First-principles data

crystal; space group; functional; density [g/cm³]; mean distance to the nearest neighbour [Å]; lattice constant a [Å]; lattice constant c [Å]; mean distance from the Co site to its 12 nearest neighbours [Å]
intermetallic Pd₁₂CoSn₃; P4/mmm, No. 123; PBEsol; 11.54; 2.748; 3.942; 15.67; 2.718